Cu1 Dy1 Ge1 in P6₃mc, no. 186 / r²SCANh / ΔHf -0.80 eV/atom
YMO (YMnO₃) in P6₃cm, no. 185 / PBE / ΔHf -2.67 eV/atom
CuNi5Se8 in F-43m / HSE06 / ΔHf -0.31 eV/atom
B6Ge in R-3m / HSE06 / ΔHf 0.06 eV/atom
BaPtAl in P4/nmm / r²SCAN+rVV10 / ΔHf -0.86 eV/atom
Li2CaCeBr8 in P-1 / r²SCAN+rVV10 / ΔHf -1.85 eV/atom
NpO(PO4) in Pnma / r2SCAN / ΔHf -2.85 eV/atom
Ga1 O1 P1 Sr1 in P6₃mc, no. 186 / r2SCAN / ΔHf -1.81 eV/atom
C₂₄H₁₆Cd₂N₁₈ in P1̄, no. 2 / r²SCAN+rVV10 / ΔHf 0.14 eV/atom
Mo2Co5NiAl4 in I4/mmm / PBEsol / ΔHf -0.41 eV/atom
As2 F8 K1 Rb1 in C2, no. 5 / AM05 (remark: doubtful: it includes the strain energy of another functional's geometry) / ΔHf -2.37 eV/atom
LiAlSe2 in P-4m2 / PBEsol / ΔHf -1.03 eV/atom
Mo1 S2 Ta1 Te2 in P3̄m1, no. 164 / r²SCAN+rVV10 / ΔHf -0.73 eV/atom
Co3 Ni6 Rh3 Zr4 in Fmmm, no. 69 / PBEsol / ΔHf -0.44 eV/atom
FePt9Sn2 in P4/mmm / r2SCAN / ΔHf -0.35 eV/atom
Be2 O7 Si1 Y2 in P4̄2₁m, no. 113 / PBEsol / ΔHf -3.25 eV/atom